First-principles data

CaFe2AsP (I4mm) | DFT (r2SCAN) | Vzz at the As nucleus: -3.12 ×10²¹ V/m² | EFG asymmetry parameter η at the As site: 0.57 | absolute value of eQV_zz/h at the arsenic nucleus: 23.4 MHz | highest zero-field quadrupole resonance frequency of the As nuclei: 12.3 MHz | Vzz at the P nucleus: -0.79 ×10²¹ V/m² | EFG asymmetry parameter η at the P site: 0.79
tetragonal NaRbO (P4/nmm) | DFT (r2SCAN) | K0: 40 GPa
monoclinic Ag2PtY8 (C2/m) | DFT (r2SCAN) | calculated Eg (with SOC): 0.00 eV
a-Hf0.7Zr0.2Al0.1O1.95 | r²SCAN+rVV10 (remark: a learned potential made the glass) | high-frequency dielectric constant: 4.31 | static dielectric constant: 19.1
tetragonal LaOBr (lanthanum oxybromide) (P4/nmm), mobile holes (h⁺) | HSE06 + spin-orbit coupling | maximum S²σ/τ at room temperature for abs(S) ≥ 100 μV/K: 12 ×10¹⁰ W/(m K² s)
monoclinic La2MgTiO6 (lanthanum magnesium titanate) (P2_1/c), vacancy on the Ti sublattice, at the allowed chemical potentials that minimize its formation energy | r²SCAN with HSE06 band edges (remark: further charges may be stable) | formation energy E_f of the defect with charge +3 for a Fermi level at the top of the valence band: 2.70 eV | formation energy E_f of the defect with charge +2 for a Fermi level at the top of the valence band: 3.78 eV | formation energy E_f of the defect with charge 0 for a Fermi level at the top of the valence band: 6.13 eV | formation energy E_f of the defect with charge -2 for a Fermi level at the top of the valence band: 9.08 eV | formation energy E_f of the defect with charge -3 for a Fermi level at the top of the valence band: 10.56 eV | formation energy E_f of the defect with charge -4 for a Fermi level at the top of the valence band: 12.22 eV
orthorhombic SrGeO3 (strontium germanate) (P2_12_12_1) | DFT (r2SCAN) | Kurtz–Perry effective second-harmonic generation coefficient dKP: 0.32 pm/V | largest second-harmonic generation d coefficient for all-parallel polarisations: 0.44 pm/V | Miller δ: 0.038 pm/V
tetragonal PdBaGe3 (I4mm) | DFT (r2SCAN) | intrinsic resistivity at 300 K: 22.0 μΩ cm
orthorhombic VTl2F6 (Immm) | r²SCAN+U | E_form: -2.62 eV/atom
orthorhombic HgCsSbTe3 (Cmc2_1) | r²SCAN+rVV10 | Vzz at the Cs nucleus: 4.12 ×10²¹ V/m² | EFG asymmetry parameter η at the Cs site: 0.04 | absolute value of eQV_zz/h at the cesium nucleus: 0.342 MHz | highest zero-field quadrupole resonance frequency of the Cs nuclei: 0.073 MHz | Vzz at the Sb nucleus: -2.74 ×10²¹ V/m² | EFG asymmetry parameter η at the Sb site: 0.31
monoclinic In3Sc2YSe6 (C2/m), Zr substituting for Sc | r²SCAN+rVV10 with HSE06 band edges | number of unpaired spins in charge state +1: 0.00 | number of unpaired spins in charge state 0: 1
a-Zn0.52Ge0.28W0.2O1.68 | r²SCAN+rVV10 (remark: a learned potential made the glass; this method failed its lab check; its conductivities tend to be low) | harmonic (Allen-Feldman) thermal conductivity at 600 K: 0.700 W/mK
orthorhombic ordered Mg0.5Zn0.5Se (Pmn2_1), vacancy on the Zn sublattice, at the allowed chemical potentials that minimize its formation energy | r²SCAN+rVV10 with HSE06 band edges | formation energy E_f of the defect with charge +3 for a Fermi level at the top of the valence band: 1.64 eV | formation energy E_f of the defect with charge +2 for a Fermi level at the top of the valence band: 1.35 eV | formation energy E_f of the defect with charge 0 for a Fermi level at the top of the valence band: 2.65 eV | formation energy E_f of the defect with charge -1 for a Fermi level at the top of the valence band: 2.93 eV | formation energy E_f of the defect with charge -2 for a Fermi level at the top of the valence band: 4.47 eV
trigonal Ga2V3TiC2 (P3m1) | DFT (r2SCAN) | CIELAB lightness: 76 | a* value: -2 | color parameter b*: -1 | CIE 1976 a,b chroma: 2
CsCaCuH4 (P21/m) | DFT (r2SCAN) | elastic modulus c44: 11.0 GPa | elastic modulus c55: 7.3 GPa | elastic modulus c66: 17.2 GPa | elastic modulus c15: -3.8 GPa | elastic modulus c25: 2.1 GPa | elastic modulus c35: -6.1 GPa
triclinic Re3CsO6F10 (P-1) | DFT (r2SCAN) | rigidity modulus: 5.3 GPa | Young's modulus: 13.6 GPa | transverse contraction ratio: 0.27 | density ρ: 4.83 g/cc | incompressibility K: 9.8 GPa | universal anisotropy factor AU: 0.70
Ca2VO4Cl (Pbcm), Pm on Ca's site, site 4c at 0.12 0.25 0, in the growth that favours it most | r²SCAN with HSE06 band edges (remark: further charges may be stable) | formation energy E_f of the defect with charge +1 for a Fermi level at the top of the valence band: -3.29 eV
Ba5B4O10F2 (C2/c), holes | HSE06 + spin-orbit coupling (remark: The holes are so heavy that they may hop rather than move in bands, which the calculation assumes) | peak thermoelectric power factor per relaxation time at room temperature: 4.4 ×10¹⁰ W/(m K² s) | peak thermoelectric power factor per relaxation time at 600 K: 5.2 ×10¹⁰ W/(m K² s) | peak thermoelectric power factor per relaxation time at 900 K: 5.2 ×10¹⁰ W/(m K² s)
monoclinic TiRh2S4 (C2/m) | DFT (r2SCAN) | minimum Rh–S interatomic distance: 2.34 Å | minimum Ti–S interatomic distance: 2.46 Å
tetragonal Bi2SnLa4Te (I-4m2) | r²SCAN+rVV10 | partial DOS of Te 5s states at EF per eV and Te atom: 0.00 | partial DOS of Te 5p states at EF per eV and Te atom: 0.015
orthorhombic UBaSi2O8 (Cmcm) | DFT (r2SCAN) | VB1–VB2 splitting: 0.00 eV
monoclinic Sn3ZnSr2 (Cm) | DFT (r2SCAN) | CIELAB lightness: 74 | a* value: -1 | color parameter b*: 0.00 | CIE 1976 a,b chroma: 1
triclinic C11H13N2O2PS (P-1) | r²SCAN + spin-orbit coupling | spin-orbit-induced spin splitting in the valence band: 0.00 meV | spin-splitting parameter α of the valence band: 0.00 eV Å | spin-orbit-induced spin splitting in the conduction band: 0.00 meV | conduction-band spin-splitting coefficient α: 0.00 eV Å
orthorhombic ordered W0.5Mo0.5O3 (Amm2), n-type carriers | HSE06 + spin-orbit coupling | thermoelectric power at 900 K and a carrier density of 1e+18 cm⁻³: -700 uV/K | thermoelectric power at 900 K and a carrier density of 1e+19 cm⁻³: -502 uV/K | thermoelectric power at 900 K and a carrier density of 1e+20 cm⁻³: -307 uV/K | thermoelectric power at 900 K and a carrier density of 1e+21 cm⁻³: -121 uV/K
hexagonal CaO (quicklime) (P6_3/mmc), +0.75% (0001) biaxial strain | hybrid DFT (HSE06) | calculated minimum direct band gap: 5.069 eV; vs lab value: unstrained CaO (NaCl structure, Fm-3m): smallest direct gap 6.88 eV (2 K, at X)
orthorhombic BaGe (barium monogermanide) (Cmcm), n-type carriers | HSE06 + spin-orbit coupling | thermoelectric power at 900 K and a carrier density of 1e+18 cm⁻³: -16 uV/K | thermoelectric power at 900 K and a carrier density of 1e+19 cm⁻³: -16 uV/K | thermoelectric power at 900 K and a carrier density of 1e+20 cm⁻³: -20 uV/K | thermoelectric power at 900 K and a carrier density of 1e+21 cm⁻³: -46 uV/K
Sb2Te3 (C2/m) | r²SCAN + spin-orbit coupling (remark: The undoped crystal's own electrons and holes change the coefficient by 10 μV/K or more up to 10¹⁹ per cm³ at 600 K and up to 10²⁰ at 900 K, and the second set's often at heavier doping and lower temperature too. Those values, of which some even have their sign reversed, hang on the gap, and on giving electrons and holes the same relaxation time. r2SCAN usually makes a gap too narrow. HSE06 gives these bands a gap of 0.38 eV) | intrinsic σ/τ at room temperature: 0.019 ×10¹⁸ per Ω m s | intrinsic σ/τ at 600 K: 0.62 ×10¹⁸ per Ω m s | intrinsic σ/τ at 900 K: 2.5 ×10¹⁸ per Ω m s
tetragonal MgY2Ge2 (P4/mbm), n-type carriers | r²SCAN + spin-orbit coupling (remark: The undoped crystal's own electrons and holes change the coefficient by 10 μV/K or more up to 10²¹ per cm³ at 300 K, up to 10²¹ at 600 K and up to 10²¹ at 900 K, and the second set's often at heavier doping and lower temperature too. Those values, of which some even have their sign reversed, hang on the overlap, and on giving electrons and holes the same relaxation time. r2SCAN can close a real gap. HSE06 gives these bands no gap) | thermoelectric power at 900 K and a carrier density of 1e+18 cm⁻³: 7 uV/K | thermoelectric power at 900 K and a carrier density of 1e+19 cm⁻³: 7 uV/K | thermoelectric power at 900 K and a carrier density of 1e+20 cm⁻³: 7 uV/K | thermoelectric power at 900 K and a carrier density of 1e+21 cm⁻³: 8 uV/K
ZrTiVN4 (Cmc21) | SOGGA (remark: doubtful: it includes the strain energy of another functional's geometry) | E_form: -1.47 eV/atom
orthorhombic In2Mg5 (Ibam) | DFT (r2SCAN) | ρλ along the worst axis: 17.7 ×10⁻¹⁶ Ω m²
tetragonal InCuGeO4 (I-4) | hybrid DFT (HSE06) | E_form: -1.29 eV/atom
hexagonal Er5Ge3N (P6_3/mcm), (11-22) facet | r²SCAN+rVV10 | surface energy: 1.46 J m⁻²